Simulation summary

Q: What does r2SCAN+rVV10 give for CrTiV₂O₆ (R3)?
A: The unit cell volume (hexagonal axes) is 297.9 Å³ and the number of formula units Z is 3.

Task: estimate the MACE-MPA-0 (machine-learned potential) result for Mn3Fe9CoNi2 (Cm).
Answer: volume of the conventional unit cell 333.9 Å³ and number of atoms in the cell 30

Task: estimate the r2SCAN meta-GGA result for LiCa₄F₁₀ (C2/m).
Answer: volume of the conventional unit cell 379.8 Å³, number of atoms in the cell 30 and volume per atom 12.66 Å³

Q: What does r2SCAN meta-GGA give for HfTi₂O₆ (Fddd)?
A: The unit cell volume is 882.7 Å³ and the number of atoms in the cell is 72.

Task: estimate the MACE-MPA-0 (machine-learned potential) result for CoNi7 (Cmmm).
Answer: unit-cell volume (16 atoms) 175.0 Å³ and volume per atom 10.94 Å³

Q: What does MACE-MPA-0 (machine-learned potential) give for LiGdOS (P4/nmm)?
A: The unit cell volume (8 atoms) is 131.1 Å³ and the volume per atom is 16.39 Å³.

Q: What does r2SCAN+U give for KBaNpO4 (I4mm)?
A: The unit cell volume (14 atoms) is 255.8 Å³ and the volume per atom is 18.27 Å³.

Q: What does r2SCAN+rVV10 give for ZnIn₂SnN₄ (I4̄)?
A: The volume of the unit cell (16 atoms) is 230.2 Å³ and the volume per atom is 14.39 Å³.

Task: estimate the r2SCAN meta-GGA result for NdRuGe (P4/nmm).
Answer: unit cell volume (6 atoms) 127.1 Å³ and volume per atom 21.19 Å³

Q: What does MACE-MPA-0 (machine-learned potential) give for AgSbOS (P3m1) (remark: doubtful: it relaxed to a cell whose proportions differ from the given one's by over 8%)?
A: The volume of the unit cell (4 atoms) is 89.49 Å³.

Q: What does r2SCAN+U give for RbV₄O₈ (C2/m)?
A: The cell volume is 296.1 Å³, the number of formula units Z is 2 and the volume per atom is 11.39 Å³.

Task: estimate the r2SCAN meta-GGA result for Rb₁₂Au₅Bi (Immm).
Answer: unit-cell volume (Z = 2) 1638 Å³ and volume per atom 45.49 Å³

Q: What does DFT (PBEsol) give for BeB₂ (R3m)?
A: The cell volume (hexagonal axes) is 67.05 Å³, the number of atoms in the cell is 9 and the volume per atom is 7.450 Å³.

Task: estimate the PET-OMat-S (machine-learned potential) result for Mg₂MoN₃ (C2/c).
Answer: volume of the unit cell 287.5 Å³ and number of formula units Z 4

Q: What does HSE06 hybrid DFT give for Ta₂ZrTiSi₂ (C2/m)?
A: The conventional cell volume is 198.2 Å³ and the number of formula units Z is 2.

Task: estimate the DFT (PBE) result for TiCoCu₂ (Pmmm).
Answer: cell volume (Z = 1) 49.84 Å³

Q: What does r2SCAN+rVV10 give for BiScO3 (R3c)?
A: The cell volume V (hexagonal axes, 30 atoms) is 405.9 Å³.

Q: What does rev-vdW-DF2 give for Ca₂Rh₆GaSnGe₂ (P6̄m2)?
A: The unit-cell volume (12 atoms) is 214.9 Å³.

Task: estimate the vdW-DF3-opt2 result for Cs₂NaP (P6₃/mmc).
Answer: conventional cell volume (8 atoms) 298.2 Å³

Task: estimate the r2SCAN+rVV10 result for Li₃In₂I₅ (C2/m).
Answer: cell volume V 659.4 Å³, number of formula units Z 2 and volume per atom 32.97 Å³

Q: What does r2SCAN meta-GGA give for MgZr₅ (R3̄m)?
A: The unit cell volume (hexagonal axes, 36 atoms) is 825.8 Å³ and the volume per atom is 22.94 Å³.

Task: estimate the SevenNet-l3i5 (machine-learned potential) result for SrPd2Al3 (P6/mmm).
Answer: volume of the conventional unit cell (6 atoms) 116.3 Å³

Q: What does r2SCAN meta-GGA give for YSbO₄ (I4₁/amd)?
A: The cell volume (Z = 4) is 352.7 Å³.

Q: What does MACE-MPA-0 (machine-learned potential) give for IrCoAl₂ (P4/mmm)?
A: The unit cell volume (4 atoms) is 50.76 Å³ and the volume per atom is 12.69 Å³.

Q: What does HSEsol give for Ti5Fe4Ni (P4/mmm)?
A: The volume of the unit cell is 124.0 Å³ and the number of atoms in the cell is 10.

Q: What does vdW-DF give for fct CoPt?
A: The cell volume V (2 atoms) is 28.34 Å³.

Q: What does r2SCAN meta-GGA give for Y₂Ag₂Mg₃ (C2/m)?
A: The unit-cell volume is 326.3 Å³ and the number of formula units Z is 2.

Q: What does r2SCAN meta-GGA give for V₆Ga₂N (I4/mmm)?
A: The unit cell volume (Z = 2) is 229.0 Å³ and the volume per atom is 12.72 Å³.

Q: What does r2SCAN+rVV10 give for C4H10N8O8 (P21/c)?
A: The unit cell volume is 520.8 Å³ and the number of formula units Z is 2.

Q: What does DFT (PBE) give for Na₂Fe₃Cl₈ (R3m)?
A: The conventional cell volume (hexagonal axes, Z = 3) is 889.6 Å³ and the volume per atom is 22.81 Å³.

Q: What does TM give for Ti₂Zr₄B₃C (C2)?
A: The conventional cell volume (Z = 2) is 303.7 Å³.

Task: estimate the DFT (PBEsol) result for AgHg₂InTe₃Se (Cm).
Answer: cell volume 515.9 Å³ and number of atoms in the cell 16